Computed values

Al4As2NP [P3m1] by PET-OMAD-S (machine-learned potential) → formation energy -0.45 eV atom⁻¹
Au3PSe4 [I-42m] by PBEsol → formation energy 0.10 eV atom⁻¹
Sn2VMo2Se10 [P-3m1] by MS-B86bl (remark: doubtful: it includes the strain energy of another functional's geometry) → formation energy -0.27 eV atom⁻¹
GeIn3Sc4 [Pmm2] by r2SCAN → formation energy -0.55 eV atom⁻¹
I2PtTe [P2_1/m] by r²SCAN+rVV10 → formation energy -0.26 eV atom⁻¹
Ga5PtRu4 [P4/mmm] by r2SCAN → formation energy -0.40 eV atom⁻¹
AuSe2TeY4 [P2/m] by r²SCAN+rVV10 → formation energy -1.63 eV atom⁻¹
NaSnN [P63mc] by r²SCAN+rVV10 → formation energy -0.21 eV atom⁻¹
GeHfPZr [R3m] by PET-OMat-S (machine-learned potential) → formation energy -0.95 eV atom⁻¹
C9H10NO9Sm [P-1] by r²SCAN+rVV10 → formation energy -0.97 eV atom⁻¹
Ag2As2CuNa3 [C2/m] by r2SCAN → formation energy -0.37 eV atom⁻¹
BeZn2S3 [Imm2] by r2SCAN → formation energy -1.06 eV atom⁻¹